Simulation summary

compound; symmetry; theory; result; expt.
NASICON-type O12P3RbSn2; -; DFT (r2SCAN); "electronic part of the relative permittivity (εel) 2.78; ionic dielectric constant 3.94; refr. index 1.67; birefringence magnitude 0.027; normal-incidence reflectivity from ε∞ 0.062; electronic polarisability 21.4 Å³ per formula unit"; -
strontium molybdate(VI) (SrMoO4); P2_1/c; DFT (r2SCAN); "electronic part of the relative permittivity (εel) 3.23; ionic dielectric constant 5.84; refr. index 1.80; birefringence magnitude 0.061; normal-incidence reflectivity from ε∞ 0.081; electronic polarisability 9.50 Å³ per formula unit"; SrMoO4 (scheelite, I41/a): refractive index = 1.94 (single crystal)
arsenopyrite-type RuSbTe; -; DFT (r2SCAN); "electronic part of the relative permittivity (εel) 20.1; ionic dielectric constant 10.1; refr. index 4.49; birefringence magnitude 0.220; normal-incidence reflectivity from ε∞ 0.404; electronic polarisability 13.8 Å³ per formula unit"; -
CuEr3GeS7; P6_3; DFT (r2SCAN); "electronic part of the relative permittivity (εel) 7.10; ionic dielectric constant 7.76; refr. index 2.67; birefringence magnitude 0.030; normal-incidence reflectivity from ε∞ 0.206; electronic polarisability 38.4 Å³ per formula unit"; -
C2InLiN4; Pbcn; DFT (r2SCAN); "electronic part of the relative permittivity (εel) 3.71; ionic dielectric constant 9.49; refr. index 1.93; birefringence magnitude 0.565; normal-incidence reflectivity from ε∞ 0.100; electronic polarisability 10.7 Å³ per formula unit"; -
SrSeO3; P21/m; DFT (r2SCAN); "electronic part of the relative permittivity (εel) 3.24; ionic dielectric constant 8.39; refr. index 1.80; birefringence magnitude 0.119; normal-incidence reflectivity from ε∞ 0.082; electronic polarisability 7.82 Å³ per formula unit"; -
Cs3H5Pt; P4/mbm; hybrid DFT (HSE06); "electronic part of the relative permittivity (εel) 3.14; refr. index 1.77; birefringence magnitude 0.053; normal-incidence reflectivity from ε∞ 0.078; electronic polarisability 20.6 Å³ per formula unit"; -
O5Sc2SeSr3; P4/mmm; hybrid DFT (HSE06); "electronic part of the relative permittivity (εel) 4.18; refr. index 2.04; birefringence magnitude 0.004; normal-incidence reflectivity from ε∞ 0.118; electronic polarisability 22.4 Å³ per formula unit"; -
double perovskite Ca2InNbO6; -; hybrid DFT (HSE06); "electronic part of the relative permittivity (εel) 4.13; refr. index 2.03; birefringence magnitude 0.022; normal-incidence reflectivity from ε∞ 0.116; electronic polarisability 15.2 Å³ per formula unit"; -
lithium dysprosium tetraphosphate (LiDyP4O12); C2/c; hybrid DFT (HSE06); "electronic part of the relative permittivity (εel) 2.55; refr. index 1.60; birefringence magnitude 0.019; normal-incidence reflectivity from ε∞ 0.053; electronic polarisability 17.9 Å³ per formula unit"; -
Au2F8Sr; I422; DFT (r2SCAN); "electronic part of the relative permittivity (εel) 2.41; ionic dielectric constant 1.95; refr. index 1.55; birefringence magnitude 0.048; normal-incidence reflectivity from ε∞ 0.047; electronic polarisability 13.9 Å³ per formula unit"; -
Ag3O7P2; Imma; PBEsol+U; "electronic part of the relative permittivity (εel) 5.61; ionic dielectric constant 4.62; refr. index 2.37; birefringence magnitude 0.115; normal-incidence reflectivity from ε∞ 0.165; electronic polarisability 25.0 Å³ per formula unit"; -
FeLaO6Te; P-31c; r²SCAN+U and HSE06; "electronic part of the relative permittivity (εel) 3.82; ionic dielectric constant 11.7; refr. index 1.95; birefringence magnitude 0.127; normal-incidence reflectivity from ε∞ 0.104; electronic polarisability 14.2 Å³ per formula unit"; -
CdCs4F12Ni3; R-3m; hybrid DFT (HSE06); "electronic part of the relative permittivity (εel) 2.40; refr. index 1.55; birefringence magnitude 0.011; normal-incidence reflectivity from ε∞ 0.047; electronic polarisability 25.4 Å³ per formula unit"; -
nowackiite (As4Cu6S12Zn3); -; hybrid DFT (HSE06); "electronic part of the relative permittivity (εel) 7.75; refr. index 2.78; birefringence magnitude 0.033; normal-incidence reflectivity from ε∞ 0.222; electronic polarisability 78.7 Å³ per formula unit"; -
KSb2; C2/m; r²SCAN and r²SCAN+rVV10; "electronic part of the relative permittivity (εel) 13.2; ionic dielectric constant 5.08; refr. index 3.64; birefringence magnitude 1.810; normal-incidence reflectivity from ε∞ 0.324; electronic polarisability 20.2 Å³ per formula unit"; -